Simulation summary

RbTlHg2F8 [#10] by r2SCAN -> electron effective mass m* 0.70 m0
MgCd3S2Te2 [#6] by r2SCAN -> electron effective mass m* 0.15 m0
Rb2CaUSe4 [#10] by r2SCAN+rVV10 -> electron effective mass m* 3.60 m0
LiVSeS [#186] by r2SCAN -> electron effective mass m* 2.50 m0
AcZnGeI [#166] by r2SCAN+rVV10 -> electron effective mass m* 0.21 m0
C10H7Br5O [#2] by r2SCAN+rVV10 -> electron effective mass m* 5.30 m0
NaAg4Cl5 [I4/mmm] by r2SCAN -> electron effective mass m* 0.31 m0
Ba2Nb2O7 [#12] by PBEsol (remark: doubtful) -> electron effective mass m* 0.58 m0
Na2PbI4 [#65] by PBEsol -> electron effective mass m* 0.43 m0
RbK2CmV2O8 [#164] by r2SCAN -> electron effective mass m* 2.10 m0
87R-SiC, +2.4% equibiaxial strain in (0001) by GFN1-xTB (tight binding) -> electron effective mass m* 0.63 m0; vs experiment: unstrained SiC (6H, P63mc): electron mass = 0.61 m_e
CaCeO2Te [#107] by r2SCAN -> electron effective mass m* 15.00 m0
Na2MgZrSe4 [#10] by vdW-DF-cx (remark: doubtful) -> electron effective mass m* 0.46 m0
C8H8OS2 [#4] by r2SCAN+rVV10 -> electron effective mass m* 6.40 m0
Cs2MoBrCl6 [P-1] by r2SCAN+U+rVV10 -> electron effective mass m* 3.50 m0
NaAcI4 [C2/m] by r2SCAN+rVV10 -> electron effective mass m* 0.91 m0